Calculated properties

## FeSc₆S₂ [P-62m]
r²SCAN + spin-orbit coupling results
spin magnetisation: 0.12 T

## PtRh₅Ni₂ [I4/mmm]
r²SCAN + spin-orbit coupling results
spin magnetisation: 0.58 T

## FeZn13 [C2/m]
r²SCAN + spin-orbit coupling results
spin magnetisation: 0.08 T

## TiV3 [Cmcm]
r²SCAN + spin-orbit coupling results
spin magnetisation: 0.27 T

## VNiRhGa [F-43m]
r²SCAN + spin-orbit coupling results
spin magnetisation: 0.53 T

## SnGa₂Ni₉ [P4/mmm]
r²SCAN + spin-orbit coupling results
spin magnetisation: 0.18 T

## MgTi4Te8 [R-3m]
r²SCAN + spin-orbit coupling results
spin magnetisation: 0.07 T

## Pt₃Rh₂Ni₄ [C2/m]
r²SCAN + spin-orbit coupling results
spin magnetisation: 0.63 T

## FeMnTi₂ [P4/mmm]
r²SCAN + spin-orbit coupling results
spin magnetisation: 0.15 T

## Ti6TaCo5 [Immm]
r²SCAN + spin-orbit coupling results
spin magnetisation: 0.19 T

## Fr2RbGdCl6 [Fm-3m]
r²SCAN + spin-orbit coupling results
spin magnetisation: 0.22 T

## RhMn₂Ge [F-43m]
r²SCAN + spin-orbit coupling results
spin magnetisation: 0.06 T

## Co₅ZrB₂ [Immm]
r²SCAN + spin-orbit coupling results
spin magnetisation: 0.83 T

## Cu₂Pd₈Rh [C2/m]
r²SCAN + spin-orbit coupling results
spin magnetisation: 0.21 T

## GaCo₂Mg₃ [Fd-3m]
r²SCAN + spin-orbit coupling results
spin magnetisation: 0.14 T

## Ag2NiCr3Se8 [R-3m]
r²SCAN + spin-orbit coupling results
spin magnetisation: 0.33 T

## AgPtPd₆ [P4/mmm]
r²SCAN + spin-orbit coupling results
spin magnetisation: 0.24 T

## IrCo₂ [Cmcm]
r²SCAN + spin-orbit coupling results
spin magnetisation: 1.45 T